{"formula": "La3Ag2Ga3", "sg": "Cmcm", "xc": "DFT (r2SCAN)", "electrons per atom (filled shells, La 5d)": 2.1, "band centre from the Fermi level (filled shells, La 5d) [eV]": -1.86, "electrons per atom (filled shells, La 4f)": 0.1, "band centre from the Fermi level (filled shells, La 4f) [eV]": -1.24, "electrons per atom (filled shells, Ag 4d)": 9.7, "band centre from the Fermi level (filled shells, Ag 4d) [eV]": -5.09}
{"formula": "Ti₅In₂Ga", "sg": "I4/mmm", "xc": "DFT (r2SCAN)", "electrons per atom (filled shells, Ga 4s)": 1.2, "band centre from the Fermi level (filled shells, Ga 4s) [eV]": -6.92, "electrons per atom (filled shells, Ga 4p)": 2.7, "band centre from the Fermi level (filled shells, Ga 4p) [eV]": -2.51}
{"formula": "LaAu₂Al₅", "sg": "Immm", "xc": "DFT (r2SCAN)", "electrons per atom (filled shells, La 5d)": 2.2, "band centre from the Fermi level (filled shells, La 5d) [eV]": -2.79, "electrons per atom (filled shells, La 4f)": 0.2, "band centre from the Fermi level (filled shells, La 4f) [eV]": -1.60, "electrons per atom (filled shells, Au 5d)": 9.5, "band centre from the Fermi level (filled shells, Au 5d) [eV]": -6.36}
{"formula": "SrIr₃Al₂", "sg": "P6/mmm", "xc": "DFT (r2SCAN)", "electrons per atom (filled shells, Ir 5d)": 8.3, "band centre from the Fermi level (filled shells, Ir 5d) [eV]": -2.53, "electrons per atom (filled shells, Al 3p)": 2.1, "band centre from the Fermi level (filled shells, Al 3p) [eV]": -3.75}
{"formula": "Ti₂CoIrSb₂", "sg": "Pm", "xc": "DFT (r2SCAN)", "electrons per atom (filled shells, Ti 3d)": 2.9, "band centre from the valence band top (filled shells, Ti 3d) [eV]": -1.74, "electrons per atom (filled shells, Co 3d)": 8.1, "band centre from the valence band top (filled shells, Co 3d) [eV]": -1.55, "electrons per atom (filled shells, Ir 5d)": 8.1, "band centre from the valence band top (filled shells, Ir 5d) [eV]": -3.08}
{"formula": "RaCe₂VO₅", "sg": "Immm", "xc": "r2SCAN+U", "electrons per atom (filled shells, Ce 5d)": 1.3, "band centre from the valence band top (filled shells, Ce 5d) [eV]": -4.87, "electrons per atom (filled shells, Ce 4f)": 1.2, "band centre from the valence band top (filled shells, Ce 4f) [eV]": -0.64, "electrons per atom (filled shells, V 3d)": 3.4, "band centre from the valence band top (filled shells, V 3d) [eV]": -1.55}
{"formula": "La₂RhCuAs₂O₂", "sg": "P4̄m2", "xc": "DFT (r2SCAN)", "electrons per atom (filled shells, La 5d)": 1.4, "band centre from the Fermi level (filled shells, La 5d) [eV]": -4.20, "electrons per atom (filled shells, La 4f)": 0.2, "band centre from the Fermi level (filled shells, La 4f) [eV]": -3.32, "electrons per atom (filled shells, Rh 4d)": 8.3, "band centre from the Fermi level (filled shells, Rh 4d) [eV]": -2.97}
{"formula": "NiCoSe₄", "sg": "P2₁/c", "xc": "DFT (r2SCAN)", "electrons per atom (filled shells, Ni 3d)": 8.6, "band centre from the Fermi level (filled shells, Ni 3d) [eV]": -2.87, "electrons per atom (filled shells, Co 3d)": 7.8, "band centre from the Fermi level (filled shells, Co 3d) [eV]": -2.00, "electrons per atom (filled shells, Se 4p)": 4.3, "band centre from the Fermi level (filled shells, Se 4p) [eV]": -4.44}